DFT results

With HSE06+D3, we obtain for 2H-GaS a Debye temperature of 301 K. Measurements on it find a Debye temperature of 215 K (hexagonal).

Calculations on full-Heusler Ni2ZrSn with B3LYP yield a Debye temperature of 314 K. When it is measured, the Debye temperature is 318 K (Heusler).

Calculations on L21 Ni2NbSn with HSE06+D3 yield a Debye temperature of 377 K. In the lab, Ni2NbSn (Fm-3m) shows a Debye temperature of 206 K (Heusler).